Computed values

[PET-MAD-S 1.6 (machine-learned potential)] CaAg₂GeS₂Se₂ [C2]: volume of the conventional unit cell (Z = 2) = 377.4 Å³, volume per atom = 23.59 Å³
[MACE-MPA-0 (machine-learned potential)] TiHf2NbS8 [Cmm2]: volume of the conventional unit cell = 513.2 Å³, number of formula units Z = 2, volume per atom = 21.38 Å³
[PET-OMat-S (machine-learned potential)] TaMoCN [P3m1]: volume of the conventional unit cell (Z = 2) = 86.33 Å³
[r2SCAN meta-GGA] Na₂CdSnS₄ [Pc]: volume of the conventional unit cell (Z = 2) = 433.8 Å³
[revTPSS] GeSi5 [P3m1]: volume of the conventional unit cell (6 atoms) = 123.4 Å³
[DFT (PBE)] Pb₄SnS₃Te₂ [I4mm]: volume of the conventional unit cell = 601.2 Å³, number of atoms in the cell = 20
[DFT (PBEsol)] Ge₅Si₃C₆ [Cm]: volume of the conventional unit cell = 358.0 Å³, number of atoms in the cell = 28, volume per atom = 12.78 Å³
[r2SCAN meta-GGA] Cu₂HgSiSeTe₃ [Cc]: volume of the conventional unit cell = 865.3 Å³, number of atoms in the cell = 32
[rigid-ion Morse (force field)] LiNbO3-type ZnSnO3 [R3c]: volume of the conventional unit cell (hexagonal axes) = 330.9 Å³, number of atoms in the cell = 30, volume per atom = 11.03 Å³
[r2SCAN meta-GGA] NaY₃F₁₀ [Fm-3m]: volume of the conventional unit cell = 1514 Å³, number of atoms in the cell = 112, volume per atom = 13.52 Å³
[DFT (PBEsol)] BaMnIrAs2 [I-4m2] (remark: not the ground state): volume of the conventional unit cell (10 atoms) = 203.6 Å³, volume per atom = 20.36 Å³
[r2SCAN meta-GGA] Ni₆Be₃Si₂ [R-3m]: volume of the conventional unit cell (hexagonal axes) = 636.9 Å³, number of formula units Z = 6, volume per atom = 9.650 Å³
[MACE-MPA-0+D3(BJ) (machine-learned potential)] 3R-MoS₂: volume of the conventional unit cell (hexagonal axes, Z = 3) = 157.6 Å³, volume per atom = 17.51 Å³
[DFT (PBEsol)] Pb₂ZrSnO₆ [Cm]: volume of the conventional unit cell = 282.5 Å³, number of formula units Z = 2
[PET-MAD-S 1.6+D3(BJ) (machine-learned potential)] Al2O3 [R3m]: volume of the conventional unit cell (hexagonal axes, Z = 3) = 134.7 Å³
[PET-MAD-S 1.6 (machine-learned potential)] Ba₂TiSnO₆ [Amm2]: volume of the conventional unit cell = 272.6 Å³, number of atoms in the cell = 20
[PET-OMat-S (machine-learned potential)] Pd₆Te₅Se [R32]: volume of the conventional unit cell (hexagonal axes) = 774.0 Å³, number of formula units Z = 3
[vdW-DF] Ta3NbO10 [Cm]: volume of the conventional unit cell = 402.8 Å³, number of formula units Z = 2
[HSE06 hybrid DFT] Cs₂Na₂Tc₂O₃(PO₄)₂ [R32]: volume of the conventional unit cell (hexagonal axes, Z = 3) = 907.4 Å³
[SevenNet-l3i5 (machine-learned potential)] Nb₂TiVO₈ [Cmmm]: volume of the conventional unit cell = 278.7 Å³, number of atoms in the cell = 24
[r2SCAN meta-GGA] LaTiN₂ [R-3m]: volume of the conventional unit cell (hexagonal axes) = 155.5 Å³, number of formula units Z = 3
[r2SCAN meta-GGA] Zn₅S₂Te₃ [I-4m2]: volume of the conventional unit cell = 493.9 Å³, number of formula units Z = 2
[DFT-LDA] HfS₂ [R-3m]: volume of the conventional unit cell (hexagonal axes) = 193.8 Å³, number of atoms in the cell = 9, volume per atom = 21.54 Å³
[SevenNet-l3i5 (machine-learned potential)] BaCd₂SbBi [P3m1]: volume of the conventional unit cell = 174.3 Å³, number of atoms in the cell = 5, volume per atom = 34.85 Å³
[r2SCAN meta-GGA] TiMo [Pm-3m]: volume of the conventional unit cell (2 atoms) = 31.48 Å³
[WC] hexagonal-diamond Ge [P6₃/mmc]: volume of the conventional unit cell (4 atoms) = 94.02 Å³
[r2SCAN meta-GGA] TaFeGe [P4/nmm]: volume of the conventional unit cell (6 atoms) = 88.20 Å³, volume per atom = 14.70 Å³
[r2SCAN meta-GGA] VNb₃C₂N₂ [P4/mmm]: volume of the conventional unit cell (Z = 1) = 84.05 Å³
[r²SCAN+rVV10] Hg₂OS [P1]: volume of the conventional unit cell (64 atoms) = 1347 Å³
[EAM (force field)] ZrGa2-type TiAl₂: volume of the conventional unit cell (Z = 4) = 199.3 Å³, volume per atom = 16.61 Å³
[MACE-MPA-0 (machine-learned potential)] Ti₃V₂ [R-3m]: volume of the conventional unit cell (hexagonal axes) = 229.7 Å³, number of atoms in the cell = 15, volume per atom = 15.32 Å³
[DFT (PBE)] MnRu6Al [P4/mmm]: volume of the conventional unit cell (Z = 1) = 109.7 Å³, volume per atom = 13.71 Å³